DFT results

Formula  Symmetry  Functional  Remark  K/μ  Longitudinal sound velocity v_L [km/s]  Transverse sound velocity [km/s]  v_m [km/s]  Debye temperature [K]  Minimum lattice thermal conductivity [W/mK]
Ti2Co3Ga  P-3m1  r²SCAN  metallic, and in good metals electrons carry most of the heat  1.76  6.45  3.67  4.08  522  1.4